Computed values

Na3AgBr4 (Pm-3m) by r2SCAN+rVV10 -> average net Bader charge per Na atom 0.87 e, average net Bader charge per Ag atom 0.52 e, average net Bader charge per Br atom -0.78 e
ordered Hf0.5Zr0.5Pd (P4/mmm) by r2SCAN meta-GGA -> average net Bader charge per Hf atom 1.56 e, average net Bader charge per Zr atom 1.56 e, average net Bader charge per Pd atom -1.56 e
C2H12B2N2 (P21/c) by r2SCAN+rVV10 -> average net Bader charge per C atom -0.27 e, average net Bader charge per H atom -0.07 e, average net Bader charge per B atom 1.97 e, average net Bader charge per N atom -1.28 e
Cs2PaU3O12 (R-3m) by r2SCAN meta-GGA -> average net Bader charge per Cs atom 0.93 e, average net Bader charge per Pa atom 3.01 e, average net Bader charge per U atom 2.98 e, average net Bader charge per O atom -1.15 e
CsCdPuTe3 (Cmcm) by r2SCAN+rVV10 -> average net Bader charge per Cs atom 0.79 e, average net Bader charge per Cd atom 0.47 e, average net Bader charge per Pu atom 1.60 e, average net Bader charge per Te atom -0.95 e
NiCoS4 (P2/m) by r2SCAN+rVV10 -> average net Bader charge per Ni atom 0.71 e, average net Bader charge per Co atom 0.77 e, average net Bader charge per S atom -0.37 e
Mg4RhAu2 (R-3m) by r2SCAN meta-GGA -> average net Bader charge per Mg atom 1.57 e, average net Bader charge per Rh atom -1.55 e, average net Bader charge per Au atom -2.36 e
Ta4C3 (C2/m) by r2SCAN meta-GGA -> average net Bader charge per Ta atom 1.47 e, average net Bader charge per C atom -1.96 e
Pt2Zn3 (C2/m) by r2SCAN meta-GGA -> average net Bader charge per Pt atom -0.82 e, average net Bader charge per Zn atom 0.54 e
LaCo4Si4 (I4/m) by r2SCAN meta-GGA -> average net Bader charge per La atom 1.48 e, average net Bader charge per Co atom -0.57 e, average net Bader charge per Si atom 0.20 e
Hf5TiFe6 (Immm) by r2SCAN meta-GGA -> average net Bader charge per Hf atom 1.29 e, average net Bader charge per Ti atom 1.31 e, average net Bader charge per Fe atom -1.29 e
K4(O2)3 (Cc) by r2SCAN meta-GGA -> average net Bader charge per K atom 0.85 e, average net Bader charge per O atom -0.57 e
CrNi2Pd6 (Fmmm) by r2SCAN meta-GGA -> average net Bader charge per Cr atom 1.05 e, average net Bader charge per Ni atom 0.25 e, average net Bader charge per Pd atom -0.26 e
C4H4N2O2 (Pbca) by r2SCAN+rVV10 -> average net Bader charge per C atom 0.86 e, average net Bader charge per H atom 0.38 e, average net Bader charge per O atom -1.16 e, average net Bader charge per N atom -1.32 e
Ca2Ti3O8 (P63mc) by r2SCAN meta-GGA -> average net Bader charge per Ca atom 1.60 e, average net Bader charge per Ti atom 2.33 e, average net Bader charge per O atom -1.27 e
BiIr4S8 (C2/m) by r2SCAN meta-GGA -> average net Bader charge per Bi atom 0.94 e, average net Bader charge per Ir atom 0.61 e, average net Bader charge per S atom -0.42 e
C17H16N4O2 (P-1) by r2SCAN+rVV10 -> average net Bader charge per C atom 0.34 e, average net Bader charge per H atom 0.11 e, average net Bader charge per O atom -1.16 e, average net Bader charge per N atom -1.30 e
RhIrBi6 (C2/m) by r2SCAN+rVV10 -> average net Bader charge per Rh atom -0.55 e, average net Bader charge per Ir atom -0.80 e, average net Bader charge per Bi atom 0.23 e
Ta4GaC2As (P-6m2) by r2SCAN meta-GGA -> average net Bader charge per Ta atom 1.50 e, average net Bader charge per Ga atom -0.76 e, average net Bader charge per C atom -2.02 e, average net Bader charge per As atom -1.19 e
Ba2Au2SnP (P-6m2) by r2SCAN meta-GGA -> average net Bader charge per Ba atom 1.36 e, average net Bader charge per Au atom -0.81 e, average net Bader charge per Sn atom -0.21 e, average net Bader charge per P atom -0.89 e
YZrF7 (P21) by r2SCAN meta-GGA -> average net Bader charge per Y atom 2.45 e, average net Bader charge per Zr atom 2.91 e, average net Bader charge per F atom -0.77 e
Ca3FeRhO6 (R-3c) by r2SCAN+U -> average net Bader charge per Ca atom 1.58 e, average net Bader charge per Fe atom 1.77 e, average net Bader charge per Rh atom 1.23 e, average net Bader charge per O atom -1.29 e
NaLaFeWO6 (P21) by r2SCAN+U -> average net Bader charge per Na atom 0.90 e, average net Bader charge per La atom 2.17 e, average net Bader charge per Fe atom 1.52 e, average net Bader charge per W atom 3.15 e, average net Bader charge per O atom -1.29 e
Ca2Pt2Cu (Immm) by r2SCAN meta-GGA -> average net Bader charge per Ca atom 1.38 e, average net Bader charge per Pt atom -1.31 e, average net Bader charge per Cu atom -0.14 e
Cs4Mn3Cl10 (I4/mmm) by r2SCAN+U+rVV10 -> average net Bader charge per Cs atom 0.87 e, average net Bader charge per Mn atom 1.47 e, average net Bader charge per Cl atom -0.79 e
Rb4CePu3S8 (R-3m) by r2SCAN+rVV10 -> average net Bader charge per Rb atom 0.80 e, average net Bader charge per Ce atom 1.87 e, average net Bader charge per Pu atom 1.83 e, average net Bader charge per S atom -1.32 e
SnSbP (Cm) by r2SCAN+rVV10 -> average net Bader charge per Sn atom 0.46 e, average net Bader charge per Sb atom 0.06 e, average net Bader charge per P atom -0.51 e
orthorhombic perovskite BaCeO3 (Pnma) by r2SCAN meta-GGA -> average net Bader charge per Ba atom 1.57 e, average net Bader charge per Ce atom 2.32 e, average net Bader charge per O atom -1.30 e
ordered Ba1.5Sr0.5Ag (C2/m) by r2SCAN meta-GGA -> average net Bader charge per Ba atom 0.68 e, average net Bader charge per Sr atom 0.69 e, average net Bader charge per Ag atom -1.36 e
Sc5Pd4Ga (P4/mmm) by r2SCAN meta-GGA -> average net Bader charge per Sc atom 1.57 e, average net Bader charge per Pd atom -1.62 e, average net Bader charge per Ga atom -1.37 e
Pt3AgP (C2/m) by r2SCAN meta-GGA -> average net Bader charge per Pt atom -0.26 e, average net Bader charge per Ag atom 0.28 e, average net Bader charge per P atom 0.48 e
Hf3TiC2Se2 (P3m1) by r2SCAN meta-GGA -> average net Bader charge per Hf atom 1.82 e, average net Bader charge per Ti atom 1.58 e, average net Bader charge per C atom -2.23 e, average net Bader charge per Se atom -1.29 e